Calculated properties

[r²SCAN+rVV10] Hg₅Cd₁₂SnSe₆S₁₂ (space group Cm): bulk modulus = 48 GPa
[DFT (r2SCAN)] VNiRh₆ (space group I4/mmm): bulk modulus = 271 GPa
[r²SCAN+U] KRuO₃ (space group Pm3̄m): bulk modulus = 136 GPa
[DFT (r2SCAN)] Co₇Al₃ (space group C2/m): bulk modulus = 178 GPa
[DFT (r2SCAN)] KNbSi2O7 (space group P4bm): bulk modulus = 108 GPa
[SevenNet-0 (machine-learned potential)] Ga₄AlPSb₄ (space group R3m): bulk modulus = 44 GPa
[DFT (r2SCAN)] Zr₃NiPt₂ZnIn₂ (space group Amm2): bulk modulus = 147 GPa
[r²SCAN+U] Fe₄Sb₂O₉ (space group Pbam): bulk modulus = 93 GPa
[r²SCAN+rVV10] NbMo₂Se₂S₄ (space group R3m): bulk modulus = 54 GPa
[DFT (PBEsol)] HfTi5Mo2Ga4 (space group C2/m): bulk modulus = 147 GPa
[DFT (r2SCAN)] Sc4RuIr2 (space group R-3m): bulk modulus = 132 GPa
[DFT (PBEsol)] Sc₄SnAsTe₂ (space group P2/m): bulk modulus = 72 GPa
[DFT (r2SCAN)] NiRhAu₂ (space group P4mm): bulk modulus = 179 GPa
[DFT (r2SCAN)] Ca₃Y₃Sn₄ (space group Amm2): bulk modulus = 52 GPa
[optPBE-vdW] Pd₄Cd₃Al (space group I4/mmm) (remark: doubtful): bulk modulus = 116 GPa
[DFT (r2SCAN)] La₃YSc₄O₁₂ (space group Pm): bulk modulus = 170 GPa